{"compound": "ZnCd₃Se₂Te₂", "space_group": "Amm2", "method": "PBEsol", "average volume per atom [Å^3/atom]": 29.5}
{"compound": "(1 0 0) Ca₅LaN₄ surface", "space_group": "C2/m", "system": "15.2 Å film", "method": "r²SCAN", "avg. NN distance rNN [angstrom]": 2.418, "film thickness (nucleus to nucleus) [angstrom]": 12.63, "minimum atomic pair distance r_min [angstrom]": 2.368}
{"compound": "CaGe0.5Ti0.5O3/BiSc0.25Al0.75O3, strained to BiSc0.25Al0.75O3 (001)", "method": "a dielectric-dependent hybrid + spin-orbit coupling", "remark": "this method failed a lab check: barrier for electrons", "Ec(BiAl₀.₇₅Sc₀.₂₅O₃) - Ec(CaTi₀.₅Ge₀.₅O₃) [eV]": -0.651}
{"compound": "(0 0 1) Ni₂AuGa surface", "space_group": "Pmma", "system": "12.3 Å film", "method": "HSEsol", "remark": "doubtful: it includes the strain energy of another functional's geometry", "specific surface energy [J/m2]": 1.73}
{"compound": "ScCoRhSi₂", "space_group": "I4̄m2", "method": "SevenNet-l3i5 (machine-learned potential)", "heat of formation [eV/atom]": -0.90}
{"compound": "Pd₂PtGa₈", "space_group": "C2/m", "method": "r²SCAN", "Re εr at 633 nm wavelength": -12, "imaginary permittivity ε″ at 633 nm": 27}
{"compound": "Ba3Zr2O7", "space_group": "I4/mmm", "method": "Boltzmann equation in r2SCAN", "relative coherence contribution to the lattice thermal conductivity at 300 K (r2SCAN) [%]": 14.08, "r2SCAN Boltzmann-transport lattice thermal conductivity anisotropy (highest/lowest direction) at 300 K": 1.89, "lowest principal lattice thermal conductivity at 300 K from the phonon Boltzmann equation with r2SCAN force constants [W m-1 K-1]": 1.97, "mean phonon Γ/ω (r2SCAN, 300 K) [%]": 4.4, "κl,avg (300 K, phonon BTE, r2SCAN) [W m-1 K-1]": 3.13}
{"compound": "cotunnite-type CaH2", "space_group": "Pnma", "system": "electrons", "method": "HSE06 + spin-orbit coupling", "Seebeck coefficient (1e+18 cm⁻³ doping, 900 K) [μV K⁻¹]": -714, "Seebeck coefficient (1e+19 cm⁻³ doping, 900 K) [μV K⁻¹]": -516, "Seebeck coefficient (1e+20 cm⁻³ doping, 900 K) [μV K⁻¹]": -320, "Seebeck coefficient (1e+21 cm⁻³ doping, 900 K) [μV K⁻¹]": -142}